crystal & symmetry & theory & remark & magnetic moment [μB per formula unit] \\
\hline
SrBiGe(OH)Se3 & C2/m, #12 & r2SCAN+rVV10 & - & 0.00 \\
cubic nickel oxide & - & SCAN & not the ground state; doubtful & 2.0 \\
AgTiO2 & R-3m & r2SCAN+U & - & 0.00 \\
Pb2CoO2Cl2 & I4/mmm, #139 & r2SCAN+rVV10 & another spin order may be lower & 2.87 \\
HfOBr & P4/nmm, #129 & r2SCAN+rVV10 & - & 0.00 \\
BiSe3 & P-31m, #162 & r2SCAN+D4 & - & 0.00 \\
Mn2P4O13 & C2221 & r2SCAN+U & - & 0.00 \\
Cs8Hg7TcH8F48 & Cm, #8 & DFT (r2SCAN) & the magnetic order is undecided & 2.94 \\